We ran r²SCAN+SOC on conduction electrons in alpha-AlH6Na3 and found that its 900 K Seebeck coefficient when doped to 1e+18 carriers per cubic centimeter is -537 μV K⁻¹, its 900 K Seebeck coefficient when doped to 1e+19 carriers per cubic centimeter is -341 μV K⁻¹ and its 900 K Seebeck coefficient when doped to 1e+20 carriers per cubic centimeter is -163 μV K⁻¹. We ran r²SCAN+rVV10 with HSE06 band edges on a selenium vacancy (V_Se) in Bi3InSe8Sn2 (space group C2/m) (Wyckoff site 4i, x = 0.12, y = 0, z = 0.46) (remark: further charges may be stable) and found that its (+2/+1) charge transition level above the VBM is 0.65 eV, its (+2/+1) charge transition level below the CBM is 0.00 eV, its (+1/0) charge transition level above the VBM is 0.65 eV and its (+1/0) charge transition level below the CBM is 0.00 eV.